Simulation summary

Rb2LiGaBi2 [Ibam, #72] was studied in r²SCAN+rVV10 shifted to the HSE06 gap, where its refractive index at long wavelengths equals 3.20, its electronic permittivity equals 10.2, its refractive index at 589 nm equals 4.17, its birefringence at long wavelengths equals 0.397, its birefringence at 589 nm equals 1.304 and its onset of direct absorption at 1 per μm equals 1.11 eV. Within r²SCAN, Y2RuZn [P4/mmm, #123] is found to have a colour CIELAB (L*) of 74, a colour CIELAB (a*) of -1, a colour CIELAB (b*) of 2 and a colour CIELAB (C*) of 2. CsLiCdS2 [P3m1, #156] was studied in r²SCAN, where its hole mass (harmonic mean over directions) equals 0.814 m_e. Within HSE, V4AuAlSi2 [P-6m2, #187] is found to have a formation energy of 0.0 eV/atom. Within r²SCAN, Na2SbB3O8 [P2_1/c, #14] is found to have a field gradient Vzz (Sb) of -10.4 ×10²¹ V/m², a field gradient's asymmetry (Sb) of 0.31, a quadrupole coupling size (Sb) of 136 MHz and a highest NQR line (Sb) of 40.1 MHz. Within r²SCAN, Co2MnSe4 [C2/m] is found to have a formation energy of -0.5 eV/atom. RbFe(SeO4)2 [P321, #150] was studied in r²SCAN+U, where its mean Bader charge (Rb) equals 0.91 e, its mean Bader charge (Fe) equals 2.06 e, its mean Bader charge (Se) equals 3.01 e and its mean Bader charge (O) equals -1.12 e. Within AM05, Mg3Sc2Ru [P4/mmm, #123] is found to have a lowest optical phonon at the zone centre (negative if imaginary) of 101.1 cm⁻¹.